Calculated properties

At the vdW-DF-cx level, FeCoB2 [Amm2] (remark: other calculations of this phase find no net moment) shows a total magnetic moment of 0.84 μB/formula unit. At the PBEsol level, NiPt6Mn2 [Fmmm, no. 69] (remark: not the ground state) shows a total magnetization per formula unit of 8.29 μ_B. According to r²SCAN, PtPd2K3Cs3C6 [Cm, no. 8] has a total magnetic moment per formula unit of 0.00 μB. At the PBE level, SnRhBa [P4/nmm, no. 129] shows a total magnetic moment of 0.00 μB/formula unit.